Simulation summary

Formula & Theory & Remark & Result \\
\hline
NaMgF$_{3}$ (010) grown on NaAlF$_{4}$ (010) & r2SCAN+rVV10 & - & ideal work of separation (W$_{sep}$) 0.613 J m-2; closest atomic contact across the interface 2.14 Å; interface dipole 1.34 eV \\
ScAl$_{3}$ (110) grown on CaMg$_{2}$N$_{2}$ (10$\bar{1}$1) & r2SCAN+rVV10 & this method failed a lab check: work of separation & ideal work of separation (W$_{sep}$) 1.21 J m-2 \\
Li$_{2}$Se (110) grown on Cu$_{2}$CdGeTe$_{4}$ (110), coincidence cell 2 & r2SCAN+rVV10 & - & ideal work of separation (W$_{sep}$) 0.607 J m-2; closest atomic contact across the interface 2.35 Å; interface dipole -0.192 eV \\
BeO (10$\bar{1}$0) grown on rhombohedral InSe (0001) & r2SCAN+rVV10 & - & ideal work of separation (W$_{sep}$) 0.285 J m-2; closest atomic contact across the interface 3.11 Å; interface dipole -0.0176 eV \\
ZnSe (110) grown on Mg$_{2}$Ge (111) & r2SCAN+rVV10 & - & ideal work of separation (W$_{sep}$) 0.620 J m-2; closest atomic contact across the interface 2.52 Å; interface dipole 1.61 eV \\
Pnma Sr3SiO(010) on Aea2 Si2CN4(100) & r2SCAN+rVV10 & - & ideal work of separation (W$_{sep}$) 2.00 J m-2; closest atomic contact across the interface 1.62 Å; interface dipole -2.18 eV \\
Fm-3m YP(100) on P4/mmm MnGa(001) & r2SCAN+rVV10 & - & ideal work of separation (W$_{sep}$) 2.46 J m-2; closest atomic contact across the interface 2.63 Å \\
Bi$_{3}$Se$_{4}$ (0001) grown on SnS$_{2}$ (0001) & r2SCAN+rVV10 & this method failed a lab check: work of separation & ideal work of separation (W$_{sep}$) 0.233 J m-2 \\